Calculated properties

Li<sub>4</sub>Tb<sub>3</sub>Sn<sub>4</sub> (Immm), (011) surface plane by RPBE -> DFT-RPBE adsorption energy E<sub>ad</sub> of molecularly adsorbed NH<sub>3</sub> -0.79 eV